First-principles data

1. BaPd2S3 (P41212): r²SCAN average volume of barium atoms by Bader partitioning 28.4 Å^3, average volume of palladium atoms by Bader partitioning 20.1 Å^3, average volume of sulfur atoms by Bader partitioning 24.9 Å^3